When substitutional Ta on the Mo site in scheelite-type barium molybdate (I4$_{1}$/a) is calculated with hybrid DFT (HSE06) (remark: further charges may be stable), the (+1/-1) CTL above the VBM is 1.61 eV and the (+1/-1) CTL below the CBM is 3.97 eV.

When zinc(II) selenide (P6$_{3}$mc) is calculated with DFT (r2SCAN), the density of states effective mass for electrons is 0.13 m₀, the effective conduction band density of states (300 K) is 1.2e+18 cm⁻³, the energy offset of the second conduction band from the first is 0.59 eV, the effective mass of a hole (m*$_{h}$) is 1.0 m₀, the density-of-states mass m$_{d}$* for holes is 1.7 m₀ and the effective valence band density of states (300 K) is 5.4e+19 cm⁻³. In experiments on ZnSe (zincblende, F-43m), the hole mass is 0.6 m_e.

When LiNdTi$_{2}$O$_{6}$ (Pmc2$_{1}$) is calculated with DFT (r2SCAN) (remark: 4f levels left out), the convex hull distance ΔE$_{hull}$ is 13 meV per atom and the theoretical density is 5.06 g/cm³.

When the bcc W(110)/hexagonal SrIn$_{2}$P$_{2}$(0001) interface is calculated with r²SCAN+rVV10, the shortest nearest-neighbor distance across the interface is 2.74 Å and the interfacial dipole energy is 0.38 eV.

When NaZr$_{2}$AsTe$_{2}$ (R$\bar{3}$m) is calculated with r²SCAN+rVV10, the 4d-projected electron count per Zr site in the occupied bands is 3.1, the occupied Zr 4d band center relative to the Fermi level is -3.01 eV, the 4s-projected electron count per As site in the occupied bands is 1.5, the occupied As 4s band center relative to the Fermi level is -11.98 eV, the 4p-projected electron count per As site in the occupied bands is 3.8 and the occupied As 4p band center relative to the Fermi level is -4.12 eV.

When Cs$_{2}$LiY(BH$_{4}$)$_{6}$ (Fm$\bar{3}$) is calculated with DFT (r2SCAN), the density of states effective mass for electrons is 4.8 m₀, the effective conduction band density of states (300 K) is 2.6e+20 cm⁻³, the energy offset of the second conduction band from the first is 0.00 eV, the effective mass of a hole (m*$_{h}$) is 2.0 m₀, the density-of-states mass m$_{d}$* for holes is 4.5 m₀ and the effective valence band density of states (300 K) is 2.4e+20 cm⁻³.

When Cr$_{7}$Ir (I4/mmm) is calculated with DFT (LDA) (remark: doubtful), the magnetic moment is 0.2 μB/atom.

We ran DFT (r2SCAN) on GaAlS$_{3}$ (Cc) (remark: signs depend on the cell's orientation) and found that its electro-optical coefficient r21 is -0.56 pm/V, its electro-optical coefficient r62 is -0.55 pm/V, its electro-optical coefficient r31 is 0.26 pm/V and its electro-optical coefficient r53 is -0.26 pm/V.

We ran r²SCAN+rVV10 on Cs2AuCl5 (I4mm) and found that its in-plane (ab) electron effective mass is 2.2 m₀.

We ran r²SCAN+rVV10 on Y$_{2}$PdSb$_{2}$ (P6$_{3}$mc) and found that its N(E$_{F}$) with SOC is 0.10 per eV per atom.

We ran DFT (r2SCAN) on BaMnP$_{2}$S$_{8}$ (P$\bar{3}$) and found that its convex hull distance ΔE$_{hull}$ is 98 meV per atom, its E$_{coh}$ per atom is 3.73 eV atom⁻¹ and its theoretical density is 3.27 g/cm³.

When glassy 66SnO$_{2}$·27ZnO·7HfO$_{2}$ is calculated with r²SCAN+rVV10 (remark: a learned potential made the glass), the Cahill-Watson-Pohl minimum thermal conductivity at T = 300 K is 0.97 W m-1 K-1, the high-temperature limit of the Cahill-Pohl minimum thermal conductivity is 1.1 W m-1 K-1, the speed of sound (longitudinal) is 5.20 km s⁻¹ and the S-wave velocity is 2.70 km s⁻¹.

We ran DFT (r2SCAN) on Ba2HgCrO6 (P-1) and found that its 5p-projected electron count per Ba site in the occupied bands is 5.9, its normalized first moment of the occupied Ba 5p projected density of states about the VBM is -10.89 eV, its 5d-projected electron count per Hg site in the occupied bands is 9.6, its normalized first moment of the occupied Hg 5d projected density of states about the VBM is -5.85 eV, its 3d-projected electron count per Cr site in the occupied bands is 3.9 and its normalized first moment of the occupied Cr 3d projected density of states about the VBM is -4.96 eV.

We ran r²SCAN+rVV10 on Ag3TaBr2Cl6 (C2/m) and found that its density of states effective mass for electrons is 4.7 m₀, its effective conduction band density of states (300 K) is 2.5e+20 cm⁻³, its energy offset of the second conduction band from the first is 0.04 eV, its effective mass of a hole (m*$_{h}$) is 1.1 m₀, its density-of-states mass m$_{d}$* for holes is 2.7 m₀ and its effective valence band density of states (300 K) is 1.1e+20 cm⁻³.

We ran DFT (r2SCAN) on Zr$_{13}$Fe$_{2}$ (P$\bar{1}$) and found that its K$_{0}$ is 92 GPa.

We ran DFT (r2SCAN) on LiMgNi$_{2}$Ga$_{2}$ (P$\bar{3}$m1) and found that its theoretical density is 6.23 g/cm³, its signed distance to the hull of all other phases (positive above) is 33 meV per atom, its E$_{coh}$ per atom is 3.38 eV atom⁻¹ and its Fermi-level density of states is 0.29 per eV per atom.

We ran r²SCAN+rVV10 with HSE06 band edges on substitutional In on the Cd site in HgCd$_{2}$Te$_{3}$ (Cmc2$_{1}$) and found that its (+1/0) CTL above the VBM is 1.05 eV and its donor ionization energy (+1/0) is 0.01 eV.

When TaOBr3 (C2/m) is calculated with r²SCAN+rVV10, the mean Bader atomic volume of tantalum is 11.2 Å3, the mean Bader atomic volume of oxygen is 14.4 Å3 and the mean Bader atomic volume of bromine is 34.5 Å3.

We ran DFT (r2SCAN) on MgCo$_{2}$RuC (P4/mmm) and found that its K$_{0}$ is 181 GPa.

We ran DFT (r2SCAN) on Pd$_{3}$S (Cmcm) (at a temperature of 300 K) and found that its median phonon mean free path for heat conduction is 15 nm, its median heat-carrier speed is 2.0 km s⁻¹ and its median relaxation time of heat-carrying phonons is 6.0 ps.

When Pb$_{4}$Zr$_{2}$Sb$_{2}$O$_{13}$ (Imm2) is calculated with hybrid DFT (HSE06), the calculated energy band gap is 2.5 eV.

When V$_{2}$O$_{3}$F$_{3}$ (P1) is calculated with r²SCAN+U, the convex hull distance ΔE$_{hull}$ is 16 meV per atom and the theoretical density is 3.48 g/cm³.

When Rh$_{3}$Bi$_{2}$S$_{2}$ (R$\bar{3}$m) is calculated with DFT (r2SCAN), the ħω_p is 2.98 eV, the root-mean-square Fermi velocity is 3.82 ×10⁵ m/s, the bulk resistivity × electron mean free path is 25.0 ×10⁻¹⁶ Ω m², the min. plasma freq. is 2.86 eV, the Drude plasma energy (maximum over directions) is 3.21 eV and the electrical resistivity times electron mean free path (ρ·λ) for transport along the best axis is 23.7 ×10⁻¹⁶ Ω m².

We ran hybrid DFT (HSE06) on substitutional N on the O site in palladium selenite (C2/m) (site multiplicity 4, Wyckoff letter i, coordinates 0.11, 0, 0.87) and found that its acceptor ionization energy (0/-1) is 1.82 eV and its (0/-1) CTL below the CBM is 0.37 eV.